Computed values

Q: What does r²SCAN+U shifted to the HSE06 gap give for tavorite-type Fe(SO4)(OH) in C2/c?
A: The refractive index extrapolated to infinite wavelength is 1.80, the ion-clamped dielectric constant is 3.25, the n(589 nm) is 1.86, the optical birefringence (λ → ∞) is 0.066, the birefringence (λ = 589 nm) is 0.080 and the Vd is 19.
In experiments on Fe(SO4)(OH) (phase not stated), the refractive index is 1.804 (at 589 nm, middle principal value).

Task: estimate the r²SCAN+U shifted to the HSE06 gap result for Ni3(P2O7)2 in P1.
Answer: refractive index extrapolated to infinite wavelength 2.76, ion-clamped dielectric constant 7.60, n(589 nm) 1.64, optical birefringence (λ → ∞) 0.907, birefringence (λ = 589 nm) 1.122 and energy at which direct absorption first reaches 1 per micrometre 0.84 eV

Q: What does r2SCAN meta-GGA give for Zr₂NiAs in No. 11?
A: The elastic modulus c46 is 9.5 GPa.

Task: estimate the r2SCAN meta-GGA result for Al2ZrN3 in R3m.
Answer: ΔEf -1.59 eV per atom

Task: estimate the r²SCAN+rVV10 result for C6H6AgN3O4 in P21/c.
Answer: in-plane electron effective mass 3.0 m_0, density of states effective mass for electrons 2.6 m_0, effective density of states at the conduction band edge at 300 K 1e+20 cm⁻³, energy separation to the next conduction band 0.00 eV, mh 5.2 m_0 and effective mass of holes within the layers 3.5 m_0

Q: What does r2SCAN meta-GGA give for Ti₂NbC₃ in No. 62?
A: The N(EF) is 0.25 per eV per atom.

Task: estimate the r2SCAN meta-GGA result for CaAuF₆ in No. 2.
Answer: MFA critical temperature Tc 105 K, Weiss constant θ -105 K, bandwidth of spin-wave excitations 54 meV and maximum magnon propagation speed 54 km s⁻¹

Task: estimate the r²SCAN+rVV10 result for I41/a AgTcO4(001) on 4H SiC(11-20).
Answer: work of separation 2.41 J/m2, shortest film–substrate distance 1.64 Å and potential step due to the interface dipole -0.21 eV

Q: What does r²SCAN+rVV10 with HSE06 band edges give for interstitial Ag in chalcopyrite AgInSe2 in I-42d?
A: The charge-state transition level (0/+1) referenced to the VBM is 0.92 eV and the charge-state transition level (0/+1) under the CBM is 0.01 eV.

Task: estimate the r²SCAN+rVV10 result for Ga2GeTe in I-42d.
Answer: electron eff. mass (ab plane) 0.055 m_0 and me* along c 0.063 m_0

Q: What does r2SCAN meta-GGA give for Ag₂ScF₆ in No. 58?
A: The calculated band gap Eg of the nonmetallic spin channel is 3.91 eV.

Task: estimate the DFT (PBEsol) result for a (11-20) film of LaRhGe (about 8 Å thick (on the ordered crystal's own axes), with Pb for the outermost Ge).
Answer: work function φ 3.95 eV

Q: What does SCAN+rVV10 give for InPbGaF₆ in No. 149?
A: The energy at which optical absorption first reaches 10 per micrometre is 3.727 eV, the R(589 nm) is 8.078 %, the n(589 nm) is 1.794, the imaginary part of the refractive index at 589 nm is 0.000, the n(193 nm) is 1.484 and the imaginary part of the refractive index at 193 nm is 0.565.

Task: estimate the r²SCAN+SOC result for FeCo in No. 99.
Answer: magnetocrystalline anisotropy K -0.26 MJ/m³, anisotropy energy E_ani -0.018 meV per magnetic atom and magnetization due to electron spin 2.42 T
Experimentally, Fe0.5Co0.5 (alloy) has a magnetic anisotropy constant of -0.0068 MJ/m³ (293 K, K1). Experimentally, FeCo (phase not stated) has a saturation magnetisation of 2.4 T (Permendur, nominal 50% Co 50% Fe).

Q: What does r2SCAN meta-GGA give for ZnMnN in No. 8?
A: The volume is 11.8 Å^3/atom.

Task: estimate the SOGGA result for Nb4B2SnSe in P-6m2.
Answer: volume 15.3 Å^3/atom

Q: What does r2SCAN meta-GGA give for MgIn₂GeN₄ in No. 121?
A: The ΔEf is -0.38 eV per atom.

Q: What does r2SCAN meta-GGA give for the (001) surface of La₄PtAu₃ in No. 25 (La-terminated, with Au beneath)?
A: The work function φ is 2.74 eV.

Q: What does HSE06 hybrid DFT give for K₂PrI₅ in No. 62?
A: The ion-clamped dielectric constant is 3.85, the n is 1.96, the optical anisotropy Δn is 0.055, the reflectivity below the band gap is 0.106 and the electronic polarisability is 36.6 Å³ per formula unit.

Task: estimate the r2SCAN meta-GGA result for CaFe2Al in Pmma.
Answer: volume 18.3 Å^3/atom

Q: What does r2SCAN meta-GGA give for Ac₃AgHg₂ in No. 65?
A: The lightness in the CIE L*a*b* color space is 83, the CIE 1976 a* coordinate is -1, the CIE b* is -2 and the metric chroma C*ab is 2.

Q: What does r2SCAN meta-GGA give for K₂Ta₁₅O₃₂ in No. 2?
A: The ρ is 8.73 g/cc, the ΔE vs. competing phases is -5 meV per atom and the crystal binding energy relative to isolated atoms is 7.25 eV per atom.

Task: estimate the r²SCAN+rVV10 result for a film of NiSb (0001) (P6₃/mmc) on Al₆Ge₅ (11-20) (R-3c) (remark: this method failed a lab check: work of separation).
Answer: work of separation 3.18 J/m2

Task: estimate the r2SCAN meta-GGA result for CaP₅ in No. 11.
Answer: elastic modulus c11 45.5 GPa, elastic modulus c12 33.3 GPa, elastic modulus c13 22.6 GPa, elastic modulus c22 129 GPa, elastic modulus c23 21.4 GPa and elastic modulus c33 128 GPa

Task: estimate the r2SCAN meta-GGA result for a neutral vacancy on the Nd sublattice in NdCrS₃ in No. 62 (neodymium chemical potential at its upper limit).
Answer: ΔEf 6.94 eV

Task: estimate the r2SCAN meta-GGA result for a neutral V vacancy in LiVS2 in P-3m1 (V-rich).
Answer: ΔEf 4.09 eV

Q: What does r²SCAN+rVV10 shifted to the HSE06 gap give for C₁₂H₁₆N₂O₆S₂ in No. 14?
A: The energy at which direct absorption first reaches 1 per micrometre is 3.80 eV, the calculated absorption onset energy minus bandgap is 0.00 eV, the energy at which direct absorption first reaches 10 per micrometre is 4.02 eV, the α_dir(589 nm) is 0.00 per μm and the ideal PCE at 0.5 μm absorber thickness (direct transitions only) is 0.2 %.

Task: estimate the r2SCAN meta-GGA result for Sc₄CON₂ in No. 139.
Answer: electric field gradient Vzz at C -0.60 ×10²¹ V/m², C quadrupolar asymmetry parameter ηQ 0.00, electric field gradient Vzz at O 0.40 ×10²¹ V/m², O quadrupolar asymmetry parameter ηQ 0.00, magnitude of the O quadrupole coupling constant 0.246 MHz and highest zero-field quadrupole resonance frequency of the O nuclei 0.074 MHz

Q: What does r2SCAN meta-GGA give for Ni3Sb in P63/mmc?
A: The ρ is 9.844 g/cc, the average nearest-neighbor distance is 2.566 Å, the cell length a is 5.234 Å, the unit cell dimension c is 4.235 Å and the average nearest-neighbor distance at the 12-coordinate Sb site is 2.621 Å.

Task: estimate the evGW+BSE result for Cs2LiInCl6 in Fm-3m.
Answer: binding energy Eb of the lowest-energy direct exciton 1.049 eV and index of refraction at 589 nm (excitons included) 1.721

Q: What does HISS give for Ag₇Al in No. 225?
A: The volume is 17.3 Å^3/atom.

Task: estimate the r²SCAN+SOC result for Tl2BiGaO4 in Pmn21.
Answer: r²SCAN energy gap with spin-orbit interaction 1.67 eV